Computed values

We ran r²SCAN+rVV10 on Na4LiBi5 (space group P4/mmm) and found that its hyperbolic bandwidth is 1.75 eV and its mean interband ε″ (800–2500 nm) is 4.1.
When Ni₂Cu₄Al₉ (space group P3̄m1, No. 164) (15 GPa) is calculated with MS-PBEl, the average DOS within approximately ±0.4 eV of the Fermi level is 0.212 states/eV per atom.
When Ba₂CuGa₇ (space group P4mm, No. 99) is calculated with r²SCAN, the PDOS(E_F) of barium 5d orbitals per eV per atom of Ba is 0.31, the PDOS(E_F) of copper 3d orbitals per eV per atom of Cu is 0.11, the PDOS(E_F) of gallium 4s orbitals per eV per atom of Ga is 0.043 and the PDOS(E_F) of gallium 4p orbitals per eV per atom of Ga is 0.26.
When GdPuSe₂ (space group R3̄m, No. 166) is calculated with r²SCAN+rVV10, the magnitude of the Gd spin magnetic moment with spin-orbit coupling is 7.01 Bohr magnetons, the magnitude of the Pu spin magnetic moment with spin-orbit coupling is 4.91 Bohr magnetons and the net μ_spin (SOC) is 1.62 μB per formula unit.
When Nb₄VRu (space group P4/mmm, No. 123) is calculated with r²SCAN, the average Bader charge of Nb is 0.25 e, the average Bader charge of V is 0.21 e and the average Bader charge of Ru is -1.22 e.
When LaPtAs (space group P63/mmc) is calculated with r²SCAN, the average DOS within approximately ±0.4 eV of the Fermi level is 0.309 states/eV per atom.
When Ra3In2O5Cl2 (space group I4/mmm) (at 300 K) is calculated with r²SCAN, the median MFP of heat-carrying phonons is 20 nm, the median velocity of the phonons responsible for heat conduction is 1.9 km/s and the median τ of heat-carrying phonons is 12 ps.
When a Zr-on-Sr antisite in SrZr₆O₂F₂₂ (space group P6₃mc, No. 186) (at the defect's most favorable μ limit) is calculated with r²SCAN with HSE06 band edges (remark: further charges may be stable; The perfect crystal gains by a distortion that a defect or a carrier set off in another calculation, so it is probably unstable at 0 K, and these numbers are for the undistorted form), the midgap formation energy is -2.74 eV.
We ran HSE06 on Y₃PdAg₂ (space group P4/mmm, No. 123) (lattice parameters set to Y₃PdZn₂ values) and found that its lowest optical phonon frequency at Γ (imaginary shown as negative) is 59.19 cm-1.
When GdPd2Al3 (space group P6/mmm) is calculated with r²SCAN, the occupation n_3p per Al atom is 2.3 and the DOS-weighted average of E − E_F over occupied Al 3p states is -3.27 eV.
We ran r²SCAN on LiSrSbS3 (space group P21/c) and found that its phonon cut-off frequency ν_max is 354 cm-1, its highest zone-center longitudinal optical phonon frequency is 354 cm-1, its average phonon frequency is 182 cm-1, its T_D derived from the average phonon frequency is 348 K, its largest gap in the phonon spectrum is 12 cm-1 and its ZPVE is 33.8 meV atom⁻¹.
We ran r²SCAN on a neutral vacancy on the Y sublattice in Y₂Fe₁₇C₃ (space group R3̄m, No. 166) (Y-rich limit) and found that its formation energy of the unrelaxed defect is 5.41 eV and its change in net magnetic moment is -1 Bohr magnetons.